Calculations on EuGeZn in P63/mmc with r2SCAN meta-GGA yield an ε2 at 3 eV excluding the intraband (Drude) term of 9.0 and an ε2 at 5 eV excluding the intraband (Drude) term of 7.9.
With r2SCAN+rVV10, we obtain for Ge3SSe3Y8 in R-3m a shear elastic modulus of 48.3 GPa, an elastic modulus of 119 GPa, a negative ratio of transverse to axial strain of 0.23, a calculated density of 5.23 g cm⁻³, a bulk modulus B of 72.6 GPa and a universal anisotropic index of 0.71.
With r2SCAN meta-GGA, we obtain for Ge2Ru2Tb in I4/mmm (remark: metallic, and in good metals electrons carry most of the heat) a bulk-to-shear modulus ratio of 2.21, a longitudinal sound velocity of 4.99 km s⁻¹, a shear sound velocity of 2.65 km s⁻¹, an average sound velocity of 2.96 km s⁻¹, a θ_Debye of 339 K and a κph,min of 0.85 W/(m K).
Calculations on BaIO6Y in P312 with r2SCAN meta-GGA yield a VB1–VB2 splitting of 0.12 eV.